DFT results

tetragonal Hf₄GaGe (#97); DFT-r2SCAN; cell volume: 232.7 Å³; number of atoms in the cell: 12
α-Cu(IO₃)₂; r²SCAN+U+rVV10; cell volume (18 atoms): 253.1 Å³; volume per atom: 14.06 Å³
AgGaGeS4 (I-4); PET-OMAD-S (machine-learned potential); cell volume (Z = 2): 306.7 Å³
BiAmRu2O7 (Imma); DFT-r2SCAN; cell volume (Z = 4): 549.6 Å³; volume per atom: 12.49 Å³
FeNi9Pd2 (P4/mmm); DFT-PBEsol; cell volume (Z = 1): 134.6 Å³
cubic HfCo₅ (#216); DFT-HSE06; cell volume (Z = 4): 317.2 Å³
matlockite PbClF; rev-vdW-DF2; cell volume: 122.6 Å³; number of formula units Z: 2
Bi2OS2 (Cmc21); DFT-r2SCAN; cell volume (20 atoms): 453.5 Å³; volume per atom: 22.67 Å³
SrCu5P3 (Cmcm); DFT-r2SCAN; cell volume: 541.8 Å³; number of atoms in the cell: 36; volume per atom: 15.05 Å³
monoclinic MgZn₃O₄ (#8); DFT-PBEsol; cell volume: 379.4 Å³; number of atoms in the cell: 32
BaAgGa3 (I4mm); r²SCAN+D3(BJ); cell volume: 225.7 Å³; number of formula units Z: 2; volume per atom: 22.57 Å³
Zn4HfSnO8 (P2/m); SevenNet-l3i5 (machine-learned potential); cell volume: 169.5 Å³; number of formula units Z: 1
Pt5Au (P4/mmm); PET-OMAD-S (machine-learned potential); cell volume: 91.84 Å³; number of formula units Z: 1
Cd2Bi (P63/mmc); DFT-PBEsol; cell volume: 151.8 Å³; number of formula units Z: 2
hcp Co (#194); DFT-PBE; cell volume (2 atoms): 21.57 Å³; volume per atom: 10.79 Å³
cubic MgCd₃S₄ (#215); r²SCAN+rVV10; cell volume: 194.5 Å³; number of formula units Z: 1; volume per atom: 24.31 Å³
zinc-blende GaSb; revPBE; cell volume: 245.3 Å³; number of formula units Z: 4
Ba(N3)2 (P21/m); RPBE; cell volume: 254.0 Å³; number of atoms in the cell: 14
orthorhombic Na₂MoO₄ (#63); DFT-r2SCAN; cell volume: 416.1 Å³; number of formula units Z: 4
hcp Zn; DFT-PBE; cell volume: 30.34 Å³; number of atoms in the cell: 2
trigonal CrSeTe (#156); r²SCAN+rVV10; cell volume: 69.86 Å³; number of formula units Z: 1
hexagonal TiSiC₂ (#186); DFT-PBE; cell volume (8 atoms): 94.67 Å³
hexagonal HfNiGe (#186); MS-B86bl; cell volume (6 atoms): 91.91 Å³; volume per atom: 15.32 Å³
BaMn2Sb2 (I4/mmm); PBE+U; cell volume (10 atoms): 298.8 Å³
rhombohedral Li₇NbO₆ (#146); DFT-PBEsol; cell volume (hexagonal axes, Z = 3): 382.5 Å³; volume per atom: 9.107 Å³
tetragonal Si₃CGe₂ (#119); GFN1-xTB (tight binding); cell volume: 220.1 Å³; number of atoms in the cell: 12; volume per atom: 18.34 Å³
tetragonal NaAgSe (#129); r²SCAN+rVV10; cell volume: 127.3 Å³; number of formula units Z: 2
tetragonal Ag₂InAsTe₄ (#82); r²SCAN+rVV10; cell volume (Z = 2): 533.8 Å³; volume per atom: 33.36 Å³
Tm5Ni2Tl2 (Pbam); DFT-PBE; cell volume (18 atoms): 421.0 Å³
tetragonal FeCoPt₂ (#139); EAM (force field); cell volume (8 atoms): 102.7 Å³
trigonal KMgLuH₆ (#156); DFT-PBEsol; cell volume: 89.95 Å³; number of formula units Z: 1; volume per atom: 9.994 Å³
monoclinic SrTi₃O₇ (#11); DFT-r2SCAN; cell volume (Z = 2): 269.2 Å³